formula & space group & method & remark & result \\
\hline
Al14 Mg3 O24 & Cm, no. 8 & r2SCAN & - & cell volume V (82 atoms) 769.2 Å³ \\
AgCuZnSiTe4 & I-4 & r2SCAN & - & cell volume V (16 atoms) 451.4 Å³ \\
Cr2 Fe1 Na1 O8 & C2/m, no. 12 & r2SCAN & - & cell volume V (24 atoms) 318.7 Å³; volume per atom 13.28 Å³ \\
Ba2 Mn1 O6 Ti1 & P4/mmm, no. 123 & PET-OMat-S (machine-learned potential) & not the ground state & cell volume V (Z = 1) 129.8 Å³ \\
Sr2ZnReO6 & Fm-3m & SevenNet-l3i5 (machine-learned potential) & - & cell volume V 517.4 Å³; number of atoms in the cell 40 \\
cubic SrGeO3 & - & HSEsol & - & cell volume V 53.35 Å³; number of formula units Z 1; volume per atom 10.67 Å³ \\
Nb2MoN3 & P-3m1 & PBE & - & cell volume V (Z = 1) 63.54 Å³ \\
Pt3 Ta5 & Cmmm, no. 65 & r²SCAN+SOC & - & cell volume V (16 atoms) 267.4 Å³ \\
As2 Zn1 & I4_1/amd, no. 141 & r²SCAN+rVV10 & - & cell volume V (12 atoms) 269.3 Å³ \\
Mg1 O4 Zn3 & Amm2, no. 38 & PBEsol & - & cell volume V 189.5 Å³; number of formula units Z 2 \\
Ge1 Si3 Ti2 & C2, no. 5 & PET-OMat-S (machine-learned potential) & - & cell volume V 175.8 Å³; number of formula units Z 2 \\
O4 Re1 Tl1 & P4/nbm, no. 125 & r2SCAN & - & cell volume V (Z = 2) 222.0 Å³ \\